DFT results

Calculations on FH4P (P-43m, cubic) with r2SCAN meta-GGA yield a V/N of 8.7 A^3/atom.